{"formula": "LiMgPtSb", "sg": "F-43m", "xc": "DFT (r2SCAN)", "unit cell volume (Z = 4) [Å³]": 272.2}
{"formula": "SrMn3HfN5", "sg": "C2/c", "xc": "DFT (r2SCAN)", "unit cell volume (80 atoms) [Å³]": 1007}
{"formula": "PtAuTe4", "sg": "P-3m1", "xc": "r²SCAN+D4", "unit cell volume (Z = 2) [Å³]": 305.3}
{"formula": "Mn4FeRu3Ni4Sn4", "sg": "P-43m", "xc": "DFT-PBEsol", "unit cell volume [Å³]": 222.1, "number of atoms in the cell": 16}
{"formula": "MnAl6", "sg": "Cmcm", "xc": "DFT-PBEsol", "unit cell volume (Z = 4) [Å³]": 422.2, "volume per atom [Å³]": 15.08}
{"formula": "NiAs-type TiTe", "xc": "N12", "unit cell volume (4 atoms) [Å³]": 78.67}
{"formula": "CdHgSTe", "sg": "P3m1", "xc": "Stillinger-Weber (force field)", "unit cell volume (4 atoms) [Å³]": 116.5}
{"formula": "BeHgGe2P4", "sg": "C2", "xc": "DFT-PBEsol", "unit cell volume [Å³]": 313.1, "number of formula units Z": 2}
{"formula": "TaWFe4", "sg": "P-3m1", "xc": "MACE-MPA-0 (machine-learned potential)", "unit cell volume (12 atoms) [Å³]": 152.6, "volume per atom [Å³]": 12.71}
{"formula": "Hf4TiNbN6", "sg": "P3m1", "xc": "DFT (r2SCAN)", "unit cell volume (Z = 1) [Å³]": 132.9}
{"formula": "PdAuCu", "sg": "I4mm", "xc": "EAM (force field)", "remark": "doubtful: it relaxed to a cell whose proportions differ from the given one's by over 8%", "unit cell volume [Å³]": 87.68, "number of formula units Z": 2}
{"formula": "BaNiPb2", "sg": "Cmcm", "xc": "SevenNet-l3i5 (machine-learned potential)", "unit cell volume [Å³]": 472.7, "number of formula units Z": 4}